Computed values

Formula	Space group	Functional	Compression modulus [GPa]
ScMn6Ga2Ge4	P-6m2	r2SCAN	90
Sc2Sn	No. 194	PBEsol	78
AgIn3As2S2	No. 115	LDA	63
HoCoGe3	No. 65	r2SCAN	112
KLiGeF6	No. 149	PET-MAD-S 1.6 (machine-learned potential)	33
In5GaP4Sb2	No. 25	PET-MAD-S 1.6 (machine-learned potential)	58
Nb2Ru3Zn	No. 65	r2SCAN	238
Rb3ZnBr5	Pnma	r2SCAN+rVV10	16